an independent-particle absorption spectrum (r2SCAN+rVV10, shifted to HSE06's gap) predicts that In2SnSe3 [P3m1, trigonal] has a calculated offset of the absorption edge above Eg of 0.05 eV, an optical anisotropy Δn (589 nm) of 0.001 and a refractive index n (λ = 589 nm) of 3.35.

an independent-particle absorption spectrum (r2SCAN+rVV10, shifted to HSE06's gap) gives magnesium tetraborate [P6_122, hexagonal] (gap: HSE06, wavelength: 150, thickness: 500) a calculated offset of the absorption edge above Eg of 0.56 eV, a refractive index n (λ = 150 nm) of 1.85 and an optical anisotropy Δn (150 nm) of 0.009.